Computed values

compound & symmetry & case & functional & remark & result \\
\hline
orthorhombic Ga5As3S3 & Pmm2 & point defect H_i, at the chemical potential limit most favorable to the defect & r²SCAN with HSE06 band edges & - & defect formation energy E^f for a mid-gap Fermi level 0.85 eV \\
hexagonal Sm2OSeF2 & P63/m & evaluated at temperature T = 300 K & DFT-r2SCAN & - & median free path of the heat carriers 27 nm; median group velocity of heat-carrying phonons 2.2 km s⁻¹; median lifetime of the phonons responsible for heat conduction 12 ps \\
orthorhombic YMgIr intermetallic & Pnma & - & DFT-r2SCAN & - & CIE L* 79; a* coordinate in CIELAB color space 1; color parameter b* 2; C* (CIELAB color) 2 \\
monoclinic scandium hafnium nitride (ScHf5N6) & C2/m & point defect V_N (q = 0) (site 2 of 2), 36-atom cell, chemical potentials of the pure elements & DFT-PBEsol & doubtful & formation energy E_f 3.55 eV \\
MnHfV2O6 & P1 & - & r²SCAN+U & - & mean atomic volume 11.1 Å3/atom \\
trigonal Ti2PdBi intermetallic & P-3m1 & - & r²SCAN+rVV10 & - & magnitude of the Bi quadrupole coupling constant 146 MHz; Bi NQR frequency ν_NQR (highest line) 24.3 MHz \\
monoclinic calcium lanthanum iron oxide (CaLa2FeO6) & C2/m & - & r²SCAN+U & - & bulk modulus K 133 GPa \\
orthorhombic GdNiAl4 intermetallic & Cmcm & - & DFT-r2SCAN & - & intraband plasma frequency 3.81 eV; √⟨v_F²⟩ 5.52 ×10⁵ m/s; ρλ 20.0 ×10⁻¹⁶ Ω m²; minimum unscreened plasma frequency 2.48 eV; max. plasma freq. 4.64 eV; ρ × λ (best axis) 13.2 ×10⁻¹⁶ Ω m² \\
Ge(SeO3)2 & P21/c & F on O's site, site 4e at 0.29 0.71 0.59, in the growth that favours it most & r²SCAN with HSE06 band edges & - & defect formation energy E^f for a mid-gap Fermi level 0.93 eV \\
orthorhombic Zr2CN4 & Immm & - & DFT-r2SCAN & - & computed electronic band gap 2.26 eV \\
SrSnSe2 & P4/mmm & - & DFT-PBEsol & - & bulk modulus K 50 GPa \\
La2NiPtO6 & P21/c & at 600 K & r²SCAN+U & - & median free path of the heat carriers 20 nm; median group velocity of heat-carrying phonons 2.7 km s⁻¹; median lifetime of the phonons responsible for heat conduction 6.3 ps \\